DFT results

r²SCAN run on Ca4Fe9O17 in C2 finished: magnetic polarization J = 0.47 T, spin polarization of the density of states at the Fermi level = -100 %
r²SCAN run on triclinic GdRuO4 in P-1, triclinic finished: magnetic polarization J = 0.55 T
r²SCAN run on La2CuPuS5 in Cmc21 finished: magnetic polarization J = 0.29 T, spin polarization of the density of states at the Fermi level = 90 %
r²SCAN+U run on triclinic Sr6Ca2Co5Fe3O24 in P1, triclinic finished: magnetic polarization J = 0.70 T, spin polarization of the density of states at the Fermi level = 99 %